With DFT (LDA), we obtain for In2S2Te in I41md a volume of the conventional unit cell of 591.2 Å³, a number of formula units Z of 4 and a volume per atom of 29.56 Å³. With MACE-MPA-0 (machine-learned potential), we obtain for NiCu in R-3m a volume of the conventional unit cell (hexagonal axes) of 136.8 Å³ and a number of formula units Z of 6. Calculations on CsCl-type LuHg in Pm-3m with DFT (r2SCAN) yield a volume of the conventional unit cell of 47.36 Å³, a number of formula units Z of 1 and a volume per atom of 23.68 Å³. With AM05, we obtain for ordered Ta0.5Nb0.5N in Fmmm a volume of the conventional unit cell (48 atoms) of 598.1 Å³. With DFT (PBEsol), we obtain for ordered Hg0.5Mg0.5S0.75Se0.25 in Pmm2 a volume of the conventional unit cell (8 atoms) of 197.6 Å³. With DFT (r2SCAN), we obtain for Zr3Rh2Si4 in C2/m a volume of the conventional unit cell of 294.5 Å³ and a number of atoms in the cell of 18. With DFT (PBEsol), we obtain for Co8In in I4/mmm a volume of the conventional unit cell (18 atoms) of 204.2 Å³. Calculations on Hg4Se3S in P-43m with DFT (PBEsol) yield a volume of the conventional unit cell of 224.9 Å³ and a number of formula units Z of 1. With HSEsol, we obtain for SrSnTe2 in R-3m a volume of the conventional unit cell (hexagonal axes, Z = 3) of 408.9 Å³. Calculations on Mg2SnSe4 in Pnma with hybrid DFT (HSE06) yield a volume of the conventional unit cell (Z = 4) of 709.5 Å³. Calculations on La4Ni2InB6 in Cmmm with DFT (r2SCAN) yield a volume of the conventional unit cell of 452.9 Å³, a number of atoms in the cell of 26 and a volume per atom of 17.42 Å³. With r2SCAN+rVV10, we obtain for Li2CaPb in Fm-3m a volume of the conventional unit cell of 337.6 Å³ and a number of formula units Z of 4. With DFT (PBE), we obtain for Sn2Si3 in R3m a volume of the conventional unit cell (hexagonal axes) of 783.7 Å³ and a number of formula units Z of 6. Calculations on Ti4Ru3Cu in Fmmm with DFT (PBEsol) yield a volume of the conventional unit cell (Z = 8) of 901.4 Å³ and a volume per atom of 14.08 Å³. Calculations on Ba2ScBiO6 in P4/mmm with MACE-MPA-0 (machine-learned potential) yield a volume of the conventional unit cell (Z = 1) of 155.1 Å³ and a volume per atom of 15.51 Å³. Calculations on CuAlCOCl4 in P-1 with r2SCAN+D3(BJ) yield a volume of the conventional unit cell (16 atoms) of 366.7 Å³. Calculations on CaNb2IrPt in Fmm2 with BEEF-vdW yield a volume of the conventional unit cell (Z = 4) of 429.1 Å³ and a volume per atom of 21.45 Å³. Calculations on CdAg in P-6m2 with DFT (LDA) yield a volume of the conventional unit cell of 34.91 Å³ and a number of formula units Z of 1. Calculations on A15 V3Ga in Pm-3n with DFT (PBEsol) yield a volume of the conventional unit cell of 105.3 Å³ and a number of formula units Z of 2. With PET-OMat-S (machine-learned potential), we obtain for Mg5NiZn4 in P4/mmm a volume of the conventional unit cell of 170.8 Å³ and a number of formula units Z of 1. Calculations on AgZrNO in P4/mmm with DFT (r2SCAN) yield a volume of the conventional unit cell of 49.23 Å³, a number of atoms in the cell of 4 and a volume per atom of 12.31 Å³. Calculations on Cs2Mo3O10 in C2/c with r2SCANh yield a volume of the conventional unit cell (Z = 4) of 1166 Å³ and a volume per atom of 19.43 Å³. Calculations on KSrB5O9 in P21/c with DFT (r2SCAN) yield a volume of the conventional unit cell (Z = 4) of 755.8 Å³. With PET-MAD-S 1.6 (machine-learned potential), we obtain for Fr2PdAs in Amm2 a volume of the conventional unit cell (Z = 4) of 575.8 Å³ and a volume per atom of 35.99 Å³. With r2SCAN+rVV10, we obtain for NbReO4Cl4 in Cm a volume of the conventional unit cell (Z = 2) of 407.2 Å³. With rev-vdW-DF2, we obtain for HfSn2SSe5 in Cm a volume of the conventional unit cell of 461.6 Å³, a number of atoms in the cell of 18 and a volume per atom of 25.64 Å³. Calculations on TlSe in I4/mcm with PET-OMat-S (machine-learned potential) yield a volume of the conventional unit cell of 486.0 Å³ and a number of formula units Z of 8. Calculations on NbTiAlC in P3m1 with PET-OMAD-S (machine-learned potential) yield a volume of the conventional unit cell (16 atoms) of 223.1 Å³. With DFT (PBEsol), we obtain for Ba2SrSb2 in P-3m1 a volume of the conventional unit cell (5 atoms) of 205.2 Å³. Calculations on rubidium-intercalated graphite (RbC8) with revPBE+D3 yield a volume of the conventional unit cell of 959.0 Å³ and a number of formula units Z of 8. With DFT (PBE), we obtain for CsFeCl4 in I41/a a volume of the conventional unit cell (Z = 4) of 886.8 Å³. With MACE-MPA-0+D3(BJ) (machine-learned potential), we obtain for Bi2SSe2 in R3m a volume of the conventional unit cell (hexagonal axes) of 410.1 Å³ and a number of formula units Z of 3.